Computed values

Ba2CuF7 in C2/c | r2SCAN meta-GGA | unit cell volume (Z = 4) 631.2 Å³
LiAlP2S6 in C2/c | PET-OMat-S+D3(BJ) (machine-learned potential) | unit cell volume (Z = 4) 785.5 Å³ | volume per atom 19.64 Å³
K2Te2 in P63/mmc | r2SCAN meta-GGA | volume of the unit cell 336.3 Å³ | number of formula units Z 2
TiIrSi2 in Pmn21 | GGA-PBEsol | cell volume V 110.8 Å³ | number of formula units Z 2
Ir8Ni in Immm, No. 71 | GGA-PBEsol | volume of the unit cell (18 atoms) 247.0 Å³
Li2YBO4 in I-42m, No. 121 | r2SCAN meta-GGA | conventional cell volume (16 atoms) 141.1 Å³
Ba3Fe2SnO9 in P-3m1, No. 164 | GGA-PBEsol | cell volume V (15 atoms) 188.9 Å³ | volume per atom 12.59 Å³
AgAu2TeSe3Br in Cm, No. 8 | DFT-LDA | unit cell volume 394.6 Å³ | number of formula units Z 2 | volume per atom 24.66 Å³
Zn3SeTe2 in P3m1, No. 156 | DFT-LDA | unit cell volume 155.5 Å³ | number of formula units Z 1 | volume per atom 25.92 Å³
Ti4PtAg in P4/mmm | EAM (force field) (remark: doubtful: it relaxed to a cell whose proportions differ from the given one's by over 8%) | volume of the conventional unit cell (Z = 1) 103.8 Å³
InLi7O4 in C2/m, No. 12 | MACE-MPA-0 (machine-learned potential) | volume of the unit cell 313.1 Å³ | number of atoms in the cell 24 | volume per atom 13.05 Å³
zinc-blende GaSb | PBE+D3(BJ) | volume of the conventional unit cell (8 atoms) 232.8 Å³
rutile TiO2 | r2SCAN meta-GGA | unit cell volume (6 atoms) 62.74 Å³
Li3PO4 in I-42m | GGA-PBEsol | cell volume 153.9 Å³ | number of atoms in the cell 16
La3Ir2 in P-3m1, No. 164 | r2SCAN meta-GGA | unit-cell volume 139.1 Å³ | number of atoms in the cell 5 | volume per atom 27.82 Å³
Ti2WPt in P4/mmm, No. 123 | r2SCAN meta-GGA | unit cell volume (4 atoms) 62.64 Å³
AgZnGe in F-43m, No. 216 | SevenNet-l3i5 (machine-learned potential) | unit-cell volume (12 atoms) 237.4 Å³
Sn6S3TeSe2 in Cm, No. 8 | r2SCAN meta-GGA | unit cell volume 662.1 Å³ | number of atoms in the cell 24
Be12Ta in I4/mmm, No. 139 | GGA-PBEsol | unit cell volume (26 atoms) 224.5 Å³
Li2LaBiSe2S2 in P2/m, No. 10 | PET-MAD-S 1.6+D3(BJ) (machine-learned potential) | volume of the unit cell 184.4 Å³ | number of formula units Z 1
RuWBr6 in P-31m | r²SCAN+U+rVV10 | conventional cell volume 221.3 Å³ | number of atoms in the cell 8
Li2PdP2O7 in Imma, No. 74 | r2SCAN meta-GGA | volume of the unit cell 597.6 Å³ | number of formula units Z 4 | volume per atom 12.45 Å³
PrPdSn in P-62m, No. 189 | r2SCAN meta-GGA | volume of the conventional unit cell (Z = 3) 211.0 Å³
V6Pd2CuAu in Amm2 | SevenNet-0 (machine-learned potential) | unit cell volume 277.7 Å³ | number of atoms in the cell 20
Ba2Zn2PSbO in Cm | SevenNet-0+D3(BJ) (machine-learned potential) (remark: doubtful: it relaxed to a cell whose proportions differ from the given one's by over 8%) | unit-cell volume 336.7 Å³ | number of atoms in the cell 14
Al2Te3 in P-3m1, No. 164 | r²SCAN+rVV10 | cell volume V 991.2 Å³ | number of formula units Z 6 | volume per atom 33.04 Å³
AlTe in P21/c, No. 14 | r²SCAN+rVV10 | unit cell volume 264.5 Å³ | number of formula units Z 4
ErScC4 in Pmmm | PET-OMat-S (machine-learned potential) | conventional cell volume (6 atoms) 59.57 Å³
La4Hf3 in I4/mmm, No. 139 | GGA-PBEsol | cell volume 389.3 Å³ | number of atoms in the cell 14 | volume per atom 27.81 Å³
CsRbSb2S4 in C2, No. 5 | GGA-PBEsol | volume of the conventional unit cell 542.9 Å³ | number of formula units Z 2 | volume per atom 33.93 Å³
Co3H in P63/mmc, No. 194 | r2SCAN meta-GGA | volume of the unit cell (8 atoms) 67.68 Å³ | volume per atom 8.460 Å³
Rb2AgTeH in P4/mmm | r2SCAN meta-GGA | unit cell volume 150.4 Å³ | number of atoms in the cell 5